Ge/Hg<sub>0.0625</sub>Zn<sub>0.9375</sub>Se heterostructure on a (110) Ge substrate by HSE06 + SOC -> valence-band edge of Ge above that of Hg<sub>0.0625</sub>Zn<sub>0.9375</sub>Se 1.395 eV, calculated energy gap of Ge 0.716 eV, calculated energy gap of Hg<sub>0.0625</sub>Zn<sub>0.9375</sub>Se 2.078 eV
InBiPo (#62) by r2SCAN+rVV10 -> E above hull 0.0 meV per atom, cohesive energy of the solid 2.75 eV per atom, density 8.18 g/cm3, energy of formation including the spin-orbit interaction -0.149 eV per atom
Th2NiP2 (P63/mmc) by r2SCAN meta-GGA -> shear modulus 70 GPa, Young's modulus E 178 GPa
strontium tetraborate (#31) by r2SCAN meta-GGA -> density 4.01 g/cm3, decomposition energy ΔE<sub>d</sub> (compound minus competing phases) -24 meV per atom, cohesive energy of the solid 6.69 eV per atom [experiment: density = 4.01 g/cm³ (orthorhombic, single crystal)]
CsLuGeSe<sub>3</sub> (#11) by HSE06 hybrid DFT -> calculated direct gap E<sub>g</sub>^dir 1.61 eV, calculated fundamental gap including spin–orbit effects 1.52 eV
ZnPd<sub>2</sub>PtO<sub>6</sub> (#65) by r2SCAN meta-GGA -> average partial charge on zinc by Bader partitioning 1.38 e, average partial charge on palladium by Bader partitioning 1.45 e, average partial charge on platinum by Bader partitioning 1.11 e, average partial charge on oxygen by Bader partitioning -0.90 e
CdTe(110)/Na<sub>2</sub>Se(110) interface by r2SCAN+rVV10 with HSE06 band edges -> valence-band edge of CdTe above that of Na<sub>2</sub>Se 1.16 eV, conduction-band edge of CdTe above that of Na<sub>2</sub>Se -0.493 eV
ScGa7N8 (Cm), C on N's site, site 2a at 0.69 0 0.0 by r2SCAN with HSE06 band edges (remark: further charges may be stable) -> spectral width of the emission at T = 300 K (e⁻ capture, initial q = 0) 0.37 eV
Zr<sub>6</sub>CoAs<sub>2</sub>(11-20) (#189), outermost layer 2 Zr, subsurface CoAs<sub>2</sub> by r2SCAN meta-GGA -> workfunction 3.20 eV
LaTaIr (P4/nmm) by r2SCAN meta-GGA -> bare intraband plasma frequency ħω_p 4.20 eV, lowest bare plasma energy over all polarisations 3.85 eV, lowest bulk plasmon energy 13.34 eV, solar absorptance of an opaque sample 48 %, visible light transmittance of a 10 nm film 27 %, hyperbolic window width 0.00 eV
Ru3IrNi2 (P3m1) by r2SCAN meta-GGA -> shear modulus (VRH average) 131.8 GPa, E<sub>Hill</sub> 344.4 GPa, elastic modulus C<sub>11</sub> 505.7 GPa, elastic modulus C<sub>12</sub> 205.3 GPa, elastic modulus C<sub>13</sub> 187.7 GPa, elastic modulus C<sub>33</sub> 499.5 GPa
C9H14CdKN3O10 (P-1) by r2SCAN+rVV10 -> V<sub>zz</sub>(K) -2.38 ×10²¹ V/m², EFG asymmetry parameter η at the K site 0.71, K quadrupolar coupling constant C<sub>Q</sub> (absolute value) 3.47 MHz, position of the highest-frequency peak in the potassium NQR spectrum 1.88 MHz, V<sub>zz</sub>(Cd) -6.16 ×10²¹ V/m², EFG asymmetry parameter η at the Cd site 0.86